Calculated properties

Within r2SCAN+rVV10 with HSE06 band edges, H at an interstitial site (Hᵢ) in orthorhombic ordered Hg₀.₂₅Zn₀.₇₅Te in Pmn2₁ is found to have a zero phonon line (hole capture at charge 0) of 1.29 eV, a relaxation energy (hole capture at charge 0) of 0.63 eV, a mean phonon energy (hole capture at charge 0) of 137 meV and a classical barrier to nonradiative capture (hole capture at charge 0) of 0.18 eV. Within r2SCAN+rVV10 with HSE06 band edges, Mn at an interstitial site (Mnᵢ) in alpha-germanium telluride in R3m (remark: further charges may be stable) is found to have a zero phonon line (electron capture at charge +2) of 0.41 eV, a relaxation energy (electron capture at charge +2) of 0.13 eV, a mean phonon energy (electron capture at charge +2) of 12 meV and an emission peak if radiative (electron capture at charge +2) of 0.27 eV. Within r2SCAN+rVV10 with HSE06 band edges, O on Cl's site in DyAl3Cl12 in P3112 (site 6c at 0.28 0.13 0.38) is found to have a zero phonon line (electron capture at charge 0) of 4.47 eV, a relaxation energy (electron capture at charge 0) of 1.32 eV, a mean phonon energy (electron capture at charge 0) of 38 meV, a lower bound on the Huang Rhys factor (electron capture at charge 0) of 35.1, a classical barrier to nonradiative capture (electron capture at charge 0) of 1.88 eV and an emission peak if radiative (electron capture at charge 0) of 3.15 eV. Te substituting for Sb (Te_Sb) in hexagonal Ca₃SbBO₃ in P6₃/mmc was studied in r2SCAN with HSE06 band edges, where its zero phonon line (hole capture at charge 0) equals 2.62 eV, its relaxation energy (hole capture at charge 0) equals 0.40 eV, its mean phonon energy (hole capture at charge 0) equals 53 meV, its lower bound on the Huang Rhys factor (hole capture at charge 0) equals 7.5 and its emission peak if radiative (hole capture at charge 0) equals 2.23 eV. A Ca-on-Ge antisite defect (Ca_Ge) in monoclinic CaGeSiO₅ in C2/c was studied in r2SCAN with HSE06 band edges, where its zero phonon line (electron capture at charge -1) equals 3.41 eV, its relaxation energy (electron capture at charge -1) equals 1.24 eV, its mean phonon energy (electron capture at charge -1) equals 72 meV, its lower bound on the Huang Rhys factor (electron capture at charge -1) equals 17.1, its classical barrier to nonradiative capture (electron capture at charge -1) equals 0.95 eV and its emission peak if radiative (electron capture at charge -1) equals 2.17 eV. An O vacancy (V_O) in tetragonal Y₂Ba₃O₆ in I4/mmm (Wyckoff position 8g (0, 0.5, 0.08)) was studied in r2SCAN with HSE06 band edges (remark: further charges may be stable), where its zero phonon line (hole capture at charge +1) equals 2.88 eV, its relaxation energy (hole capture at charge +1) equals 0.94 eV, its mean phonon energy (hole capture at charge +1) equals 41 meV, its lower bound on the Huang Rhys factor (hole capture at charge +1) equals 22.7, its classical barrier to nonradiative capture (hole capture at charge +1) equals 1.01 eV and its emission peak if radiative (hole capture at charge +1) equals 1.94 eV. Within r2SCAN with HSE06 band edges, a Ga vacancy (V_Ga) in monoclinic Al₂GaN₃ in Cc is found to have a zero phonon line (electron capture at charge -2) of 1.26 eV, a relaxation energy (electron capture at charge -2) of 0.64 eV, a mean phonon energy (electron capture at charge -2) of 80 meV, a lower bound on the Huang Rhys factor (electron capture at charge -2) of 8.0, a classical barrier to nonradiative capture (electron capture at charge -2) of 0.15 eV and an emission peak if radiative (electron capture at charge -2) of 0.62 eV. O substituting for N (O_N) in rhombohedral magnesium cyanamide in R-3m was studied in r2SCAN with HSE06 band edges, where its zero phonon line (hole capture at charge 0) equals 3.04 eV, its relaxation energy (hole capture at charge 0) equals 2.50 eV, its mean phonon energy (hole capture at charge 0) equals 89 meV, its lower bound on the Huang Rhys factor (hole capture at charge 0) equals 28.1 and its classical barrier to nonradiative capture (hole capture at charge 0) equals 0.03 eV. Mg vacancy in AgMg2GaS4 in I-42m was studied in r2SCAN with HSE06 band edges, where its zero phonon line (electron capture at charge -1) equals 1.69 eV, its relaxation energy (electron capture at charge -1) equals 0.36 eV, its mean phonon energy (electron capture at charge -1) equals 35 meV, its lower bound on the Huang Rhys factor (electron capture at charge -1) equals 10.2, its classical barrier to nonradiative capture (electron capture at charge -1) equals 1.26 eV and its emission peak if radiative (electron capture at charge -1) equals 1.34 eV. Zr substituting for La (Zr_La) in orthorhombic AgLaBaSe₂S in Cmcm was studied in r2SCAN+rVV10 with HSE06 band edges (remark: further charges may be stable), where its zero phonon line (hole capture at charge 0) equals 1.80 eV, its relaxation energy (hole capture at charge 0) equals 0.36 eV, its mean phonon energy (hole capture at charge 0) equals 20 meV, its lower bound on the Huang Rhys factor (hole capture at charge 0) equals 17.9, its classical barrier to nonradiative capture (hole capture at charge 0) equals 1.44 eV and its emission peak if radiative (hole capture at charge 0) equals 1.44 eV. Sn substituting for Bi (Sn_Bi) in tetragonal Bi₂NdO₄I in P4/mmm was studied in r2SCAN with HSE06 band edges, where its zero phonon line (hole capture at charge -1) equals 1.28 eV, its relaxation energy (hole capture at charge -1) equals 0.69 eV, its mean phonon energy (hole capture at charge -1) equals 40 meV, its lower bound on the Huang Rhys factor (hole capture at charge -1) equals 17.3, its classical barrier to nonradiative capture (hole capture at charge -1) equals 0.12 eV and its emission peak if radiative (hole capture at charge -1) equals 0.58 eV. An As-on-Ge antisite defect (As_Ge) in tetragonal magnesium germanium arsenide in I-42d was studied in HSE06, where its zero phonon line (hole capture at charge 0) equals 1.14 eV, its relaxation energy (hole capture at charge 0) equals 0.19 eV, its mean phonon energy (hole capture at charge 0) equals 25 meV, its lower bound on the Huang Rhys factor (hole capture at charge 0) equals 7.4, its classical barrier to nonradiative capture (hole capture at charge 0) equals 1.21 eV and its emission peak if radiative (hole capture at charge 0) equals 0.95 eV. Within r2SCAN with HSE06 band edges, vanadium substituting for Mg in chalcopyrite magnesium silicon phosphide in I-42d is found to have a zero phonon line (hole capture at charge 0) of 1.10 eV, a relaxation energy (hole capture at charge 0) of 0.25 eV, a mean phonon energy (hole capture at charge 0) of 33 meV, a lower bound on the Huang Rhys factor (hole capture at charge 0) of 7.6, a classical barrier to nonradiative capture (hole capture at charge 0) of 0.73 eV and an emission peak if radiative (hole capture at charge 0) of 0.85 eV. Within r2SCAN+rVV10 with HSE06 band edges, a S self-interstitial (Sᵢ) in monoclinic GeSb₄S₇ in P2₁/m (remark: further charges may be stable) is found to have a zero phonon line (electron capture at charge +2) of 1.04 eV and a classical barrier to nonradiative capture (electron capture at charge +2) of 0.00 eV. H at an interstitial site (Hᵢ) in tetragonal SnBe₂GeP₄ in I-4 was studied in r2SCAN with HSE06 band edges, where its zero phonon line (hole capture at charge -1) equals 1.13 eV, its relaxation energy (hole capture at charge -1) equals 0.42 eV, its mean phonon energy (hole capture at charge -1) equals 35 meV, its lower bound on the Huang Rhys factor (hole capture at charge -1) equals 12.0, its classical barrier to nonradiative capture (hole capture at charge -1) equals 0.30 eV and its emission peak if radiative (hole capture at charge -1) equals 0.71 eV. F substituting for O (F_O) in monoclinic Bi₂Se₃O₁₀ in C2/c (8f site, fractional coordinates 0.21, 0.4, 0.02) was studied in r2SCAN with HSE06 band edges, where its zero phonon line (electron capture at charge +1) equals 2.66 eV, its relaxation energy (electron capture at charge +1) equals 1.88 eV, its mean phonon energy (electron capture at charge +1) equals 40 meV, its lower bound on the Huang Rhys factor (electron capture at charge +1) equals 47.7 and its classical barrier to nonradiative capture (electron capture at charge +1) equals 0.08 eV. F substituting for S (F_S) in stibnite antimony sulfide (direct coordinates 0.38 0.25 0.56, Wyckoff symbol 4c) was studied in r2SCAN+rVV10 with HSE06 band edges (remark: further charges may be stable), where its zero phonon line (hole capture at charge -1) equals 1.27 eV, its relaxation energy (hole capture at charge -1) equals 0.74 eV, its mean phonon energy (hole capture at charge -1) equals 14 meV, its lower bound on the Huang Rhys factor (hole capture at charge -1) equals 53.8, its classical barrier to nonradiative capture (hole capture at charge -1) equals 0.10 eV and its emission peak if radiative (hole capture at charge -1) equals 0.53 eV. Within r2SCAN with HSE06 band edges, Al substituting for Ge (Al_Ge) in tetragonal SrLi₂GeS₄ in I-42m is found to have a zero phonon line (electron capture at charge 0) of 2.56 eV, a relaxation energy (electron capture at charge 0) of 0.86 eV, a mean phonon energy (electron capture at charge 0) of 33 meV, a lower bound on the Huang Rhys factor (electron capture at charge 0) of 26.1, a classical barrier to nonradiative capture (electron capture at charge 0) of 0.83 eV and an emission peak if radiative (electron capture at charge 0) of 1.70 eV. Within r2SCAN with HSE06 band edges, Be substituting for B (Be_B) in monoclinic Rb₂SbB₃O₈ in P2₁/c (at (0.1, 0.17, 0.71) on a 4e lattice site) is found to have a zero phonon line (electron capture at charge 0) of 4.02 eV, a relaxation energy (electron capture at charge 0) of 1.52 eV, a mean phonon energy (electron capture at charge 0) of 87 meV, a lower bound on the Huang Rhys factor (electron capture at charge 0) of 17.5, a classical barrier to nonradiative capture (electron capture at charge 0) of 1.03 eV and an emission peak if radiative (electron capture at charge 0) of 2.50 eV. Within HSE06, Cr on Zn's site in orthorhombic ZnSiN2 in Pna21 is found to have a zero phonon line (electron capture at charge +1) of 2.61 eV, a relaxation energy (electron capture at charge +1) of 0.75 eV, a mean phonon energy (electron capture at charge +1) of 85 meV, a lower bound on the Huang Rhys factor (electron capture at charge +1) of 8.8, a classical barrier to nonradiative capture (electron capture at charge +1) of 1.14 eV and an emission peak if radiative (electron capture at charge +1) of 1.86 eV. Sm on Na's site in Na3SmBr6 in R-3 (site 6c at 0 0 0.31) was studied in r2SCAN+rVV10 with HSE06 band edges, where its zero phonon line (hole capture at charge +1) equals 3.38 eV, its relaxation energy (hole capture at charge +1) equals 0.94 eV, its mean phonon energy (hole capture at charge +1) equals 17 meV, its lower bound on the Huang Rhys factor (hole capture at charge +1) equals 54.1, its classical barrier to nonradiative capture (hole capture at charge +1) equals 1.58 eV and its emission peak if radiative (hole capture at charge +1) equals 2.44 eV. Within r2SCAN with HSE06 band edges, C substituting for N (C_N) in monoclinic Tb₃ONSe₂ in C2/m is found to have a zero phonon line (hole capture at charge -1) of 1.56 eV, a relaxation energy (hole capture at charge -1) of 0.50 eV, a mean phonon energy (hole capture at charge -1) of 34 meV, a lower bound on the Huang Rhys factor (hole capture at charge -1) of 14.6, a classical barrier to nonradiative capture (hole capture at charge -1) of 0.56 eV and an emission peak if radiative (hole capture at charge -1) of 1.06 eV. Within r2SCAN with HSE06 band edges, a Si-on-Zn antisite defect (Si_Zn) in monoclinic Zn₂Si₂As₃P in C2 is found to have a zero phonon line (hole capture at charge +1) of 1.14 eV, a relaxation energy (hole capture at charge +1) of 0.31 eV, a mean phonon energy (hole capture at charge +1) of 31 meV, a lower bound on the Huang Rhys factor (hole capture at charge +1) of 9.9, a classical barrier to nonradiative capture (hole capture at charge +1) of 0.55 eV and an emission peak if radiative (hole capture at charge +1) of 0.83 eV. Within r2SCAN with HSE06 band edges, Cl vacancy in ErMoO4Cl in C2/m (remark: further charges may be stable) is found to have a zero phonon line (hole capture at charge 0) of 2.45 eV, a relaxation energy (hole capture at charge 0) of 1.18 eV, a mean phonon energy (hole capture at charge 0) of 74 meV, a lower bound on the Huang Rhys factor (hole capture at charge 0) of 16.0, a classical barrier to nonradiative capture (hole capture at charge 0) of 0.34 eV and an emission peak if radiative (hole capture at charge 0) of 1.27 eV.